| Compound | Symmetry | Theory | Calculated optical absorption onset relative to Eg [eV] | Direct optical absorption onset E_onset at 10 μm⁻¹ [eV] | Direct-transition absorption coefficient α(589 nm) [per μm] | Ideal solar cell efficiency η (thickness L = 0.5 μm, direct absorption) [%] |
|---|---|---|---|---|---|---|
| orthorhombic KVCl5 | Imm2 | r2SCAN+U+rVV10 shifted to the HSE06 gap | 0.06 | 3.54 | 0.00 | 4.9 |
| tetragonal Cs5CoO2Te | P4/mmm | r2SCAN+rVV10 shifted to the HSE06 gap | 0.03 | 2.08 | 13 | 16.4 |
| Tl2TiSb2Se6 | C2/m | r2SCAN+rVV10 shifted to the HSE06 gap | 0.09 | 1.18 | 26 | 29.6 |
| orthorhombic CaLaTiO4 | Aem2 | r2SCAN+U shifted to the HSE06 gap | 0.28 | 2.15 | 7.6 | 19.5 |